Computed values

compound & space group & case & method & result & observed \\
\hline
Sc₉Mo₁₁Ge₄Si₁₂ & Pm & element: Ge & r2SCAN, harmonic & upper-to-lower edge frequency ratio of the lowest phonon band gap (r2SCAN, 1 if no gap) 1.02; DFT-r2SCAN zero point energy 46.3 meV atom⁻¹; entropy of lattice vibrations at 298 K at the r2SCAN level 857 J/(mol K); germanium phonon band centre ωav (r2SCAN) 213 cm^-1; Ge-sublattice mean force constant at the r2SCAN level 214 N/m; RMS displacement of Ge along one axis at 0 K (r2SCAN) 0.0354 Å & - \\
half-Heusler ZrIrSb & - & - & PBEsol & lowest zone-center optical phonon frequency (negative if imaginary) 173.2 cm^-1; mean electronic dielectric constant ε∞ 15.89; average linear thermal expansion coefficient at 300 K 6.394 ×10⁻⁶ K⁻¹; Grüneisen parameter at 300 K 1.679; isobaric heat capacity at 300 K 71.61 J/(mol K); S(298.15 K) 100.65 J/(mol K) & - \\
EuMgPd & Pnma & - & r2SCAN & hull distance 0.0 meV atom⁻¹; cohesion energy 3.26 eV atom⁻¹; density of states at the Fermi level 0.59 per eV per atom; unrenormalized Sommerfeld coefficient γ0 4.17 mJ/(mol K²); volumetric mass density 6.68 g/cm3 & - \\
La2Pd3Zn4Sn & P-4m2 & - & r2SCAN & hull distance 70 meV atom⁻¹; cohesion energy 3.57 eV atom⁻¹; density of states at the Fermi level 0.56 per eV per atom; unrenormalized Sommerfeld coefficient γ0 13.1 mJ/(mol K²); volumetric mass density 8.07 g/cm3; ΔEf with SOC -0.636 eV atom⁻¹ & - \\
Ba₂GeTe₂S₂ & P2₁/m & - & r2SCAN+rVV10 & heat capacity at 50 K and constant volume 80.5 J/(mol K); heat capacity at 100 K and constant volume 125.3 J/(mol K); heat capacity at 200 K and constant volume 156.1 J/(mol K); heat capacity at 298 K and constant volume 165.2 J/(mol K); heat capacity at 600 K and constant volume 172.2 J/(mol K); heat capacity at 1000 K and constant volume 173.6 J/(mol K) & - \\
diiron carbide (Fe2C) & Pnnm & - & r2SCAN & hull distance 199 meV atom⁻¹; cohesion energy 5.45 eV atom⁻¹; density of states at the Fermi level 0.53 per eV per atom; unrenormalized Sommerfeld coefficient γ0 3.72 mJ/(mol K²); volumetric mass density 7.24 g/cm3 & Fe2C (phase not stated): density 7.16 g/cm³ (X-ray density) \\
BaVN₂ & P4/nmm & - & PBEsol+DMFT & γ 13.464 mJ/(mol K²) & - \\
Y₄Mg₃Zn & P4/mmm & - & r2SCAN & hull distance 5 meV atom⁻¹; cohesion energy 3.06 eV atom⁻¹; density of states at the Fermi level 0.83 per eV per atom; unrenormalized Sommerfeld coefficient γ0 15.60 mJ/(mol K²); volumetric mass density 3.88 g/cm3 & - \\
LaMgAg₂In₂ & P3̄m1 & - & r2SCAN & hull distance 50 meV atom⁻¹; cohesion energy 3.07 eV atom⁻¹; density of states at the Fermi level 0.59 per eV per atom; unrenormalized Sommerfeld coefficient γ0 8.40 mJ/(mol K²); volumetric mass density 7.06 g/cm3 & - \\
CrMoS₄ & P6̄m2 & - & r2SCAN+rVV10 & S_vib(50 K) 6.6 J/(mol K); S_vib(100 K) 27.0 J/(mol K); S_vib(200 K) 81.0 J/(mol K); S_vib(298 K) 127.8 J/(mol K); S_vib(600 K) 222.6 J/(mol K); S_vib(1000 K) 297.0 J/(mol K) & - \\
Ba4Ga2O7 & P21/c & - & r2SCAN & S_vib(50 K) 49 J/(mol K); S_vib(100 K) 135 J/(mol K); S_vib(200 K) 277 J/(mol K); S_vib(298 K) 381 J/(mol K); S_vib(600 K) 586 J/(mol K); S_vib(1000 K) 748 J/(mol K) & - \\
Sc₅HfAs₆ & C2/m & - & r2SCAN & hull distance 0.0 meV atom⁻¹; cohesion energy 5.18 eV atom⁻¹; density of states at the Fermi level 0.18 per eV per atom; unrenormalized Sommerfeld coefficient γ0 5.2 mJ/(mol K²); volumetric mass density 5.81 g/cm3; ΔEf with SOC -1.540 eV atom⁻¹ & - \\
ZrAgZn2 & Fm-3m & - & r2SCAN & hull distance 103 meV atom⁻¹; cohesion energy 3.05 eV atom⁻¹; density of states at the Fermi level 0.43 per eV per atom; unrenormalized Sommerfeld coefficient γ0 4.00 mJ/(mol K²); volumetric mass density 8.25 g/cm3 & - \\
Y3Fe2Zn & P4/mmm & - & PBEsol+DMFT & γ 133.62 mJ/(mol K²) & - \\
La₂Mg₃Ge₃ & Pnma & - & PET-MAD, harmonic, at constant volume, on a structure that the potential relaxed and DFT didn't & harmonic phonon heat capacity at 298 K calculated with a machine-learned potential 188.8 J/(mol K) & - \\
La3MnAlS7 & P63 & - & r2SCAN & S_vib(50 K) 37 J/(mol K); S_vib(100 K) 121 J/(mol K); S_vib(200 K) 268 J/(mol K); S_vib(298 K) 372 J/(mol K); S_vib(600 K) 571 J/(mol K); S_vib(1000 K) 722 J/(mol K) & - \\
β-tellurium trioxide (TeO3) & - & P = 4 GPa & r2SCAN & lowest zone-center optical phonon frequency (negative if imaginary) 231.4 cm^-1; average linear thermal expansion coefficient at 300 K 6.032 ×10⁻⁶ K⁻¹; linear thermal expansion coefficient perpendicular to the c axis at 300 K 6.846 ×10⁻⁶ K⁻¹; αc at 300 K 4.405 ×10⁻⁶ K⁻¹; Grüneisen parameter at 300 K 0.877; isobaric heat capacity at 300 K 69.56 J/(mol K) & - \\
NbCo & Pm3̄m & - & r2SCAN, quasi-harmonic to first order, at constant pressure, with the electrons' part, if any & heat capacity at constant pressure at 300 K (r2SCAN) 47.6 J/(mol K) & - \\
W₂NiB₂ & P4/mbm & - & r2SCAN & hull distance 91 meV atom⁻¹; cohesion energy 6.96 eV atom⁻¹; density of states at the Fermi level 0.35 per eV per atom; unrenormalized Sommerfeld coefficient γ0 4.05 mJ/(mol K²); volumetric mass density 14.43 g/cm3; ΔEf with SOC -0.348 eV atom⁻¹ & - \\
Pd₃NiSn₂Sb₆ & R3̄ & +0.5% (101̄0) biaxial strain & PBEsol+DMFT & γ 8.36 mJ/(mol K²) & - \\
Pr2Rh3Ge & R-3m & - & r2SCAN & hull distance 9 meV atom⁻¹; density of states at the Fermi level 0.52 per eV per atom; unrenormalized Sommerfeld coefficient γ0 7.32 mJ/(mol K²); volumetric mass density 9.78 g/cm3 & - \\
BaYCu₂Ge₂ & P3̄m1 & - & r2SCAN & hull distance 15 meV atom⁻¹; cohesion energy 4.22 eV atom⁻¹; density of states at the Fermi level 0.46 per eV per atom; unrenormalized Sommerfeld coefficient γ0 6.48 mJ/(mol K²); volumetric mass density 6.22 g/cm3 & - \\
Co₃NiSi₈ & Pm3̄m & - & r2SCAN & hull distance 0.0 meV atom⁻¹; cohesion energy 5.10 eV atom⁻¹; density of states at the Fermi level 0.26 per eV per atom; unrenormalized Sommerfeld coefficient γ0 7.4 mJ/(mol K²); volumetric mass density 5.06 g/cm3 & - \\
ZnMn₅S₈ & F4̄3m & - & r2SCAN & hull distance 34 meV atom⁻¹; cohesion energy 3.87 eV atom⁻¹; density of states at the Fermi level 0.46 per eV per atom; unrenormalized Sommerfeld coefficient γ0 15.1 mJ/(mol K²); volumetric mass density 3.81 g/cm3 & - \\